- FeSi (space group P6/mmm, no. 191): HISS (remark: doubtful) spin polarization ratio near the Fermi energy 10.36 %
- V5MnFe4 (space group P4/mmm): rVV10 (remark: doubtful) spin polarization ratio near the Fermi energy 59.20 %